Simulation summary

## Ge2 Hf1 O8 Ti1 (I-4, No. 82), ε_biax = +1.6% in the (001) plane
HSE06+BSE results
binding energy of the lowest Q = 0 exciton: 0.802 eV
energy of the lowest optically active exciton: 3.329 eV
R(589 nm): 15.66 %
real part of the complex refractive index at 589 nm: 2.310